DFT results

| Crystal | Symmetry | Theory | ΔHf [eV per atom] |
|---|---|---|---|
| triclinic Tl2Hg4AlBr3Cl6 | P1 | HSEsol | -0.95 |
| Sc6TaNbO2 | Fm-3m | DFT-LDA | -1.26 |